Computed values

| formula | symmetry | system | theory | result |
|---|---|---|---|---|
| Ca2CuO3 | Immm | +2% biaxial strain in the (100) plane, other dimensions held | HSE06 hybrid DFT | lowest optical phonon at the zone centre (negative if imaginary) 153.1 cm⁻¹ |
| Ba2HfS4 | #139 | - | DD-r²SCANH with spin-orbit coupling | excess of the least direct gap over the band gap by DD-r2SCANH 0.09 eV |